Computed values

Q: What does r²SCAN give for O$_\text{N}$ in β-silicon nitride (No. 176) (remark: the host may rearrange around O_N(-1))?
A: The metastable (0/-) CTL above the VBM is 3.21 eV.

Q: What does HSE give for Al on Si's site next to interstitial Na in alpha-quartz SiO2 (P3221) (remark: the host may rearrange around Al_Si–Na_i(-2); some electrons of Al_Si–Na_i(-2) may be the host's own)?
A: The metastable (-/2-) CTL above the VBM is 6.57 eV and the metastable (-/2-) CTL below the CBM is 1.22 eV.

Task: estimate the r²SCAN result for the (Cl$_\text{Se}$–Al$_\text{Zn}$) defect complex in zinc selenide (ZnSe) (remark: the host may rearrange around Al_Zn–Cl_Se(0)).
Answer: metastable (+/0) CTL above the VBM 1.36 eV

Task: estimate the r²SCAN result for Hf on Ge's site next to interstitial H in α-quartz GeO2 (P3121).
Answer: metastable (+/0) CTL above the VBM 4.35 eV